GGA-PBEsol run on ErNi4Ag (No. 216) (remark: doubtful; another spin order may be lower) finished: net magnetic moment = 3.95 μB/formula unit
r²SCAN run on Y2CoMn3O8 (Pm) finished: net moment per formula unit = 0.00 μB
HSE run on ZnGeTeO6 (No. 102) finished: magnetic moment = 0.00 μB/formula unit
r2SCANh run on tetragonal spinel CuCr2O4 finished: magnetic moment = 0.00 μB/formula unit
r²SCAN run on GaAl2N3 (No. 119) finished: M_tot per f.u. = 0.00 Bohr magnetons
r²SCAN run on RbCuVN2 (No. 115) (remark: another spin order may be lower) finished: magnetic moment = 1.00 μB/formula unit
LDA run on Ag2PdCl6 (No. 148) finished: total spin moment = 0.00 μB/formula unit
HSE run on MgVN2 (No. 194) (remark: other calculations of this phase find no net moment) finished: total magnetic moment = 1.0 μB per formula unit
r²SCAN run on Lu5In5Te8Se2 (No. 166) finished: net moment per formula unit = 0.00 μB
r2SCAN+rVV10 run on AgSiTe2 (No. 7) finished: magnetic moment per formula unit = 0.00 μB
r²SCAN run on YbSbO3 (No. 148) finished: net moment per formula unit = 0.00 μB
r2SCAN+D4 run on Zr2Te3Cl4 (No. 8) finished: net magnetic moment = 0.00 μB per formula unit
r²SCAN run on CsCl-type ThBi finished: total magnetic moment = 0.8 μB per formula unit
r2SCAN+U run on beta-Cu2As2O7 finished: magnetic moment per formula unit = 0.00 μB
r²SCAN run on MnCu2Zn (No. 225) finished: net magnetic moment = 4.0 μB per formula unit
r²SCAN run on Nd2Ni2Ga (Immm) (remark: 4f moments left out) finished: total spin moment per formula unit = 0.00 μB
r²SCAN run on LiAlH4 (I-4) finished: magnetic moment = 0.00 μB/formula unit
r²SCAN run on Mo6RuCo (No. 200) (remark: another spin order may be lower) finished: net magnetic moment = 3.01 μB per formula unit
r2SCAN+U+rVV10 run on RbPuVCl6 (No. 163) finished: magnetic moment = 0.00 μB per formula unit
r2SCAN+SOC run on TiAg (Pmma) (remark: another spin order may be lower) finished: M_tot = 1.32 μB per formula unit
TM run on Fe5Al4Si (No. 123) finished: magnetic moment per formula unit = 2.57 μB
TASK run on LaCrO3 (R-3c) (remark: not the ground state) finished: magnetic moment per formula unit = 3.0 μB
r2SCAN+rVV10 run on Fr5PdO2Se (No. 123) finished: magnetic moment = 1.00 μB/formula unit
r2SCAN+rVV10 run on Ca3Ir4Ge4 (No. 217) finished: total magnetic moment = 0.00 μB/formula unit
r²SCAN run on Co2B (I4/mcm) finished: magnetic moment per formula unit = 2.68 μB
r2SCAN+U run on Fe2P5O16 (No. 13) finished: total magnetic moment per formula unit = 9.00 μB
r2SCAN+D3 run on magnetite (Fe3O4) (No. 227) (remark: D3 may have made this false) finished: magnetic moment = 4.00 μB/formula unit
HSE12 run on Co2Pt2NiAl5 (No. 38) (remark: another spin order may be lower) finished: magnetic moment = 2.83 μB/formula unit
r²SCAN run on Sr4Sn3O10 (No. 61) finished: net magnetic moment = 0.00 μB/formula unit
HSE run on ScTiFe4 (No. 216) (remark: doubtful) finished: magnetic moment = 7.25 μB/formula unit
r²SCAN run on NdCo2Al (No. 12) (remark: 4f moments left out) finished: magnetic moment per formula unit = 0.00 μB
r2SCAN+rVV10 run on HfGe4Bi5 (No. 164) finished: M_tot = 0.00 μB per formula unit